zirconium gallium germanide Zr4GaGe7 (Pmm2, #25) | DFT (r2SCAN) | unit cell volume (Z = 1) 218.0 Å³
corundum-type Ti2O3 (R-3c) | SevenNet-0 (machine-learned potential) | unit cell volume (hexagonal axes, 30 atoms) 316.8 Å³
calcium nickel fluoride CaNi2F6 (C2/m, #12) | CHGNet 0.3.0+D3(BJ) (machine-learned potential) | unit cell volume 230.7 Å³ | number of formula units Z 2
zirconium arsenide Zr2As (I4/mmm, #139) | DFT-LDA | unit cell volume (12 atoms) 224.7 Å³ | volume per atom 18.72 Å³
Sr3Ga2Cu2O5Se2 (I4/mmm) | DFT (r2SCAN) | unit cell volume 420.4 Å³ | number of formula units Z 2
Ga6PAs4Sb (Pmm2, #25) | GFN1-xTB (tight binding) | unit cell volume 294.8 Å³ | number of atoms in the cell 12
niobium tungsten carbide NbWC (P3m1, #156) | MACE-MPA-0 (machine-learned potential) | unit cell volume 39.42 Å³ | number of atoms in the cell 3
Y2Br3 (C2/m) | vdW-DF3-opt2 | unit cell volume (Z = 4) 579.8 Å³
Sr3CaPd4In2 intermetallic (P1, #1) | DFT (r2SCAN) | unit cell volume (10 atoms) 251.3 Å³ | volume per atom 25.13 Å³
cubic perovskite SrTaO3 (Pm-3m, #221) | DFT (r2SCAN) | unit cell volume (Z = 1) 65.50 Å³ | volume per atom 13.10 Å³
potassium bromide K5Br7 (C2/m, #12) | r2SCAN+rVV10 | unit cell volume (24 atoms) 854.6 Å³
BaPdGa (P-6m2) | DFT (r2SCAN) | unit cell volume 81.80 Å³ | number of formula units Z 1
Dy2O3 (Ia-3) | PBE0 | unit cell volume 1190 Å³ | number of formula units Z 16 | volume per atom 14.88 Å³
Cs2KIrBr6 (Fm-3m) | DFT (r2SCAN) | unit cell volume (40 atoms) 1411 Å³
sodium lithium gallium sulfide Na3LiGa4S8 (P-4, #81) | DFT (PBEsol) | unit cell volume (16 atoms) 356.8 Å³
VPd2 intermetallic (Immm, #71) | rMS-RPBEl | unit cell volume (Z = 2) 84.57 Å³
V5SnC3H (Pmn21, #31) | DFT (PBE) | unit cell volume 210.8 Å³ | number of formula units Z 2
tantalum aluminum carbide Ta5Al2C3 (R-3m, #166) | PET-OMat-S (machine-learned potential) | unit cell volume (hexagonal axes) 416.5 Å³ | number of formula units Z 3
Al2AsBi (R3m) | PET-OMAD-S (machine-learned potential) | unit cell volume (hexagonal axes) 325.3 Å³ | number of formula units Z 3
vanadium dioxide(M) | r2SCAN+rVV10 | unit cell volume (12 atoms) 115.8 Å³ | volume per atom 9.650 Å³
gadolinium aluminum tungsten oxide GdAlWO6 (Pna21, #33) | DFT (r2SCAN) | unit cell volume (Z = 4) 403.6 Å³
Hf2PNS (R-3m, #166) | r2SCAN+rVV10 | unit cell volume (hexagonal axes, 60 atoms) 1050 Å³
Cu2SeS (P21) | PET-OMAD-S (machine-learned potential) | unit cell volume 139.6 Å³ | number of formula units Z 2 | volume per atom 17.45 Å³
Ru2PtPdNi4 (Pmm2) | DFT (r2SCAN) | unit cell volume (8 atoms) 100.0 Å³
Ga2TeF4 (P21, #4) | r2SCAN+rVV10 | unit cell volume (Z = 10) 1152 Å³
scandium oxyorthosilicate (P-1, #2) | DFT (r2SCAN) | unit cell volume (Z = 4) 370.9 Å³ | volume per atom 11.59 Å³
C2H6O2 (P212121) | r2SCAN+D3(BJ) | unit cell volume 301.8 Å³ | number of formula units Z 4
Cs4Sb2I3Cl9 (P4/nmm) | HSEsol | unit cell volume 1281 Å³ | number of formula units Z 2 | volume per atom 35.58 Å³
praseodymium actinium rhodium oxide PrAc2RhO7 (Cmcm, #63) | DFT (r2SCAN) | unit cell volume (44 atoms) 661.8 Å³
chalcopyrite copper gallium diselenide | SCAN | unit cell volume (16 atoms) 347.0 Å³
Li2AgBi (F-43m) | PET-OMat-S (machine-learned potential) | unit cell volume 321.1 Å³ | number of formula units Z 4 | volume per atom 20.07 Å³
ThPbBr6 (P-31c) | DFT (r2SCAN) | unit cell volume (16 atoms) 598.9 Å³